DFT results

amorphous Si2N2O, Pb on Si's site, mean over sites by HSE06 (remark: this method missed its lab check in oxides; a learned potential made the glass) => ε_vert(0→-1) − E_VBM 3.92 eV, vertical (Franck–Condon) 0 → -1 transition level below the CBM 0.76 eV, ε_vert(-1→0) − E_VBM 1.10 eV, vertical (Franck–Condon) -1 → 0 transition level below the CBM 3.45 eV, ε_vert(-1→-2) − E_VBM 3.63 eV, vertical (Franck–Condon) -1 → -2 transition level below the CBM 1.03 eV
orthorhombic Ga5InPd2 in Immm, orthorhombic by r2SCAN => electric field gradient Vzz at Pd -4.45 ×10²¹ V/m², EFG asymmetry (Pd) 0.60, magnitude of the Pd quadrupole coupling constant 71.0 MHz, Pd NQR frequency ν_NQR (highest line) 20.1 MHz, electric field gradient Vzz at In 21.8 ×10²¹ V/m², EFG asymmetry (In) 0.24
monoclinic Br6MnPd in C2/m, monoclinic by r²SCAN+U+rVV10 shifted to the HSE06 gap => calculated onset energy in excess of the band gap Eg 0.16 eV, direct-transition absorption onset at α = 10 × 10⁴ cm⁻¹ 1.53 eV, absorption coefficient at 589 nm from direct transitions 40 per μm, maximum theoretical PV efficiency for a 0.5-micrometer-thick absorber (direct absorption only) 27.6 %
rutile-type zirconia by Boltzmann equation in r²SCAN => off-diagonal share of the lattice thermal conductivity at 300 K from r2SCAN Boltzmann transport 1.72 %, max-to-min anisotropy ratio of the phonon thermal conductivity at 300 K from r²SCAN BTE calculations 1.45, 300 K lattice thermal conductivity (LTC) in the lowest-κ direction from r2SCAN Boltzmann transport calculations 16.18 W/(m·K), ⟨Γ/ω⟩ (phonon BTE, r2SCAN, 300 K) 2.06 %, κl,avg (300 K, phonon BTE, r2SCAN) 18.58 W/(m·K), mean phonon thermal conductivity κph at 300 K and 20 nm grain size calculated with the r2SCAN functional 7.47 W/(m·K); vs measured: ZrO2 (cubic, Fm-3m): thermal conductivity = 2 W/(m K) (ceramic)
triclinic AlBa2Cu2F12 in P-1, triclinic by r2SCAN => average Bader volume per Ba atom 23.2 Å3, average Bader volume per Cu atom 7.6 Å3, average Bader volume per Al atom 3.0 Å3, average Bader volume per F atom 12.9 Å3
rhombohedral Mg3Zr2(10-11) surface in R-3m, rhombohedral, 11.0-Å-thick slab by r2SCAN => density of states within about 0.2 eV of the Fermi energy 0.801 states/eV per atom
MoSSe on WSi2N4 by r²SCAN+rVV10 with HSE06 band edges (remark: this method failed a lab check: barrier for holes) => Ev(WSi2N4) - Ev(MoSSe) -0.138 eV
hexagonal Rh6TiW in P-6m2, hexagonal by r2SCAN => Im ε_inter at ħω = 3 eV 36, Im ε_inter at ħω = 5 eV 9.1
tetragonal Ge3Ru4Ti(100) surface in I4/mmm, tetragonal, 6.4-Å-thick slab by r²SCAN+SOC (remark: doubtful: it includes the strain energy of another functional's geometry) => specific surface energy 1.66 J/m²
orthorhombic O6Pd2PtZn in Cmmm, orthorhombic, n-type conduction by r²SCAN with spin–orbit coupling (remark: The undoped crystal's own electrons and holes change the coefficient by 10 μV/K or more up to 10²⁰ per cm³ at 300 K, up to 10²¹ at 600 K and up to 10²¹ at 900 K, and the second set's often at heavier doping and lower temperature too. Those values, of which some even have their sign reversed, hang on the overlap, and on giving electrons and holes the same relaxation time. r2SCAN can close a real gap) => Seebeck coefficient at 300 K and a carrier concentration of 1e+18 cm⁻³ 76 uV/K, Seebeck coefficient at 300 K and a carrier concentration of 1e+19 cm⁻³ 67 uV/K, Seebeck coefficient at 300 K and a carrier concentration of 1e+20 cm⁻³ -33 uV/K, Seebeck coefficient at 300 K and a carrier concentration of 1e+21 cm⁻³ -89 uV/K
orthorhombic AsS (arsenic monosulfide) in P212121, orthorhombic by HSE06 => calculated smallest direct band-gap energy Eg,dir 2.48 eV, calculated SOC-corrected band gap 2.41 eV; vs measured: AsS (realgar, P21/c): band gap = 2.5 eV
Sc4InN3 in P63/mmc by r2SCAN => net magnetization 0.00 μB per atom
monoclinic TaAs2 (tantalum diarsenide) in C2/m, monoclinic, (001) biaxial strain, ε = +1% by PBEsol => cell volume per atom 17.9 Å³/atom
Ba8Au2Zn in P1 by r2SCAN => net magnetization 0.03 μB per atom
triclinic HO12P4Sm in P-1, triclinic by r2SCAN => elastic tensor component C44 30.1 GPa, elastic tensor component C55 39.7 GPa, elastic tensor component C66 23.9 GPa, elastic tensor component C14 -5.0 GPa, elastic tensor component C15 -3.9 GPa, elastic tensor component C16 -15.5 GPa
CdNi3O4 in Pm-3n by revTPSS => density of states within about 0.4 eV of the Fermi energy 0.368 states/eV per atom
MgCdSe2 in P-4m2, Li on Cd's site by r²SCAN+rVV10 with HSE06 band edges (remark: further charges may be stable) => E_ZPL (electron capture, initial charge 0) 1.88 eV, relaxation energy for electron capture in charge state 0 0.66 eV, mean phonon energy of the q → q − 1 electron-capture transition with q = 0 23 meV, Huang–Rhys factor S (lower bound, electron capture, q = 0) 27.9, classical electron capture barrier ΔEb (initial charge 0) 0.57 eV, free-to-bound emission peak (radiative electron capture, initial q = 0) 1.23 eV
melt-quenched amorphous (HfO2)0.773(Al2O3)0.227 by r²SCAN+rVV10 (remark: a learned potential made the glass; this method failed its lab check; its conductivities tend to be low) => κAF at 600 K 1.06 W/(m·K)
orthorhombic FeMn3O14Sr6 in Amm2, orthorhombic by r²SCAN+U => modulus of elasticity in shear 88.3 GPa, Young's modulus of elasticity 220 GPa, Poisson's ratio ν 0.25, density 5.50 g/cm^3, modulus of hydrostatic compression 145 GPa, universal anisotropy index A^U 0.05
In (101) contact to ML TiS3 by r²SCAN+rVV10 => unrelaxed work of separation W_sep 0.507 J/m², interfacial spacing 3.118 angstrom, work function Φ of the contact 3.924 eV, sheet-induced vacuum level shift 1.008 eV
orthorhombic GaGe3Ti2 in Amm2, orthorhombic by r2SCAN => modulus of elasticity in shear 86 GPa, Young's modulus of elasticity 209 GPa
CaMg3Ga in P21/m by r2SCAN => Im ε_inter at ħω = 0.5 eV 74, Im ε_inter at ħω = 0.75 eV 48, Im ε_inter at ħω = 1 eV 38, Im ε_inter at ħω = 1.25 eV 27, Im ε_inter at ħω = 1.5 eV 21, Im ε_inter at ħω = 2 eV 26
triclinic La4O12Zr3 in P-1, triclinic, p-type conduction by HSE06 with spin–orbit coupling => Seebeck coefficient at 300 K and a carrier concentration of 1e+18 cm⁻³ 739 uV/K, Seebeck coefficient at 300 K and a carrier concentration of 1e+19 cm⁻³ 541 uV/K, Seebeck coefficient at 300 K and a carrier concentration of 1e+20 cm⁻³ 344 uV/K, Seebeck coefficient at 300 K and a carrier concentration of 1e+21 cm⁻³ 153 uV/K
trigonal In4Li5 in P-3m1, trigonal by MACE-MPA-0 (machine-learned potential) => formation enthalpy -0.29 eV/atom